According to r²SCAN, Sr2Pd2Zn (space group Immm) has an unscreened free-electron (Drude) plasma energy of 4.67 eV, a minimum unscreened ħω_p over polarizations of 3.88 eV, a lowest-energy plasmon of 7.15 eV, a Q_LSP (−ε′/ε″) at 633 nm of 0.37, a solar energy absorption of an opaque layer of 42 % and a visible light transmittance of a 10 nm film of 42 %. At the r²SCAN level, Sr₅Si₄ (space group No. 12) shows an unscreened free-electron (Drude) plasma energy of 1.55 eV, a minimum unscreened ħω_p over polarizations of 1.17 eV, a lowest-energy plasmon of 11.89 eV, a solar energy absorption of an opaque layer of 61 %, a visible light transmittance of a 10 nm film of 30 % and a width of the hyperbolic region of 0.00 eV. At the r²SCAN level, Mg₆Rh₂Au (space group No. 164) shows an unscreened free-electron (Drude) plasma energy of 5.28 eV, a minimum unscreened ħω_p over polarizations of 4.97 eV, a lowest-energy plasmon of 12.25 eV, a Q_LSP (−ε′/ε″) at 633 nm of 0.22, a solar energy absorption of an opaque layer of 34 % and a visible light transmittance of a 10 nm film of 29 %. According to r²SCAN, Ru₄Rh₂Pt₃ (space group No. 12) has an unscreened free-electron (Drude) plasma energy of 5.64 eV, a minimum unscreened ħω_p over polarizations of 5.41 eV, a Q_LSP (−ε′/ε″) at 633 nm of 0.82, a solar energy absorption of an opaque layer of 20 %, a visible light transmittance of a 10 nm film of 8 % and a width of the hyperbolic region of 0.00 eV.